Computed values

Within WC, triclinic K$_{2}$SrZn$_{2}$Se$_{3}$S (P1) (P1 order with 44% unlike pairs) (remark: doubtful: it includes the strain energy of another functional's geometry) is found to have an energy relative to the Cm ordering of -5.532 meV/atom.